r2SCAN+rVV10 run on Zn3SnO5 (space group Pmma, #51) finished: unit cell volume = 209.0 Å³, number of formula units Z = 2
GGA-PBE run on Cs5GdO3S (space group P1, #1) finished: unit cell volume (10 atoms) = 349.6 Å³
GGA-PBEsol run on rock salt gallium(II) telluride finished: unit cell volume = 194.3 Å³, number of atoms in the cell = 8
r²SCAN run on Mn2Fe3Si (space group P4/nmm, #129) finished: unit cell volume = 142.4 Å³, number of atoms in the cell = 12
GGA-PBEsol run on BaCaO2 (space group Pnma) finished: unit cell volume = 274.4 Å³, number of atoms in the cell = 16
r²SCAN run on LaZnSb2 (space group P4/nmm) finished: unit cell volume (8 atoms) = 213.0 Å³, volume per atom = 26.63 Å³
r²SCAN run on MnP2 (space group P6/mmm) (remark: not the ground state) finished: unit cell volume (Z = 1) = 44.65 Å³
PET-OMat-S (machine-learned potential) run on Mg2PdZn (space group P4/mmm, #123) finished: unit cell volume (4 atoms) = 67.99 Å³
GGA-PBEsol run on Zr2VRh3 (space group Immm, #71) finished: unit cell volume = 195.3 Å³, number of atoms in the cell = 12, volume per atom = 16.27 Å³
r2SCAN+rVV10 run on LiMg6Ga2AlTe9 (space group Cm) finished: unit cell volume = 2425 Å³, number of atoms in the cell = 76
r²SCAN run on Ba4Mg(CN2)4F2 (space group I-4) finished: unit cell volume = 676.0 Å³, number of atoms in the cell = 38
r²SCAN run on anti-ReO3 cuprous nitride finished: unit cell volume (Z = 1) = 54.32 Å³, volume per atom = 13.58 Å³
r²SCAN run on Sc5Hf3As8 (space group R-3m, #166) finished: unit cell volume (hexagonal axes, Z = 3) = 964.8 Å³
GGA-PBEsol run on Ni2SSe (space group P-4m2) finished: unit cell volume = 66.74 Å³, number of formula units Z = 1
DFT-LDA run on Ti2V2W2MoZn (space group P4mm) finished: unit cell volume (8 atoms) = 115.0 Å³
GGA-PBE run on PtGe2 (platinum digermanide) (space group Pnnm, #58) finished: unit cell volume (6 atoms) = 109.3 Å³, volume per atom = 18.21 Å³
HSEsol run on Ta2NbRu6Pt3 (space group C2/m, #12) finished: unit cell volume = 342.6 Å³, number of atoms in the cell = 24
GGA-PBEsol run on Sb3NbO7 (space group C2221, #20) finished: unit cell volume = 614.7 Å³, number of atoms in the cell = 44
r2SCAN-L run on NaPtPb2 (space group Cmcm, #63) finished: unit cell volume = 409.1 Å³, number of formula units Z = 4, volume per atom = 25.57 Å³
HSE run on LaNiO3 (space group R-3c) finished: unit cell volume (hexagonal axes, Z = 6) = 337.7 Å³
GGA-PBE run on Ho6Ni2Ga (space group Immm, #71) finished: unit cell volume = 866.5 Å³, number of atoms in the cell = 36, volume per atom = 24.07 Å³
r²SCAN run on YO2 (space group C2/m, #12) finished: unit cell volume = 154.4 Å³, number of formula units Z = 4
optPBE-vdW run on Hf6Nb2MoIn3 (space group Cmmm, #65) finished: unit cell volume = 501.2 Å³, number of atoms in the cell = 24
r²SCAN run on Sr3Ir2O7 (space group P2/c, #13) finished: unit cell volume (24 atoms) = 317.8 Å³
rVV10 run on Pt3Ni4Cu (space group I4/mmm, #139) finished: unit cell volume (16 atoms) = 212.4 Å³
r²SCAN run on Sc4CoCu3 (space group P4/mmm, #123) finished: unit cell volume (8 atoms) = 133.1 Å³, volume per atom = 16.64 Å³
WC run on Sr2LaAgF8 (space group I4/mmm) finished: unit cell volume = 380.6 Å³, number of formula units Z = 2
r²SCAN run on Ca3ScIn4 (space group P4/mmm, #123) finished: unit cell volume = 213.1 Å³, number of formula units Z = 1
r2SCAN0 run on A-lanthanum(III) oxide finished: unit cell volume = 81.15 Å³, number of formula units Z = 1
mBEEF run on MgBeO2 (space group Pmc21, #26) finished: unit cell volume = 72.88 Å³, number of atoms in the cell = 8
r²SCAN run on Ti4GeN2 (space group Cmcm, #63) finished: unit cell volume (28 atoms) = 346.0 Å³, volume per atom = 12.36 Å³
GGA-PBEsol run on HfSiC2 (space group P63mc) finished: unit cell volume (8 atoms) = 103.8 Å³